DFT results

According to PBEsol+D3(BJ), beta-HgS (space group F4̄3m, #216) has a cell volume (8 atoms) of 197.0 Å³ and a volume per atom of 24.63 Å³.
At the vdW-DF-C09 level, Ir3Rh5 (space group P4/mmm) shows a cell volume (8 atoms) of 110.6 Å³.